DFT results

formula & space group & theory & sizes of spin moments (with spin-orbit coupling, Sc) [μB] & sizes of spin moments (with spin-orbit coupling, Ta) [μB] & sizes of spin moments (with spin-orbit coupling, Fe) [μB] & net spin moment (with spin-orbit coupling) [μB per formula unit] \\
\hline
trigonal Sc3TaFe8 & P3m1 & DFT (r2SCAN) & 0.63 & 0.93 & 2.49 & 14.28 \\